{"compound": "K4H2ClBr", "space_group": "P2/m", "system": "at 4 GPa", "method": "DFT (PBEsol)", "static dielectric constant κ": 5}
{"compound": "Sr4GaAs4", "space_group": "P42/nmc", "method": "r2SCAN+rVV10", "unscreened Drude plasma energy [eV]": 1.77, "minimum unscreened plasma energy over polarizations [eV]": 1.66, "first (lowest) plasmon energy [eV]": 13.09, "absorptance averaged over the solar spectrum in the opaque limit [%]": 73, "T_vis of a 10 nm film [%]": 62, "hyperbolic bandwidth [eV]": 0.00}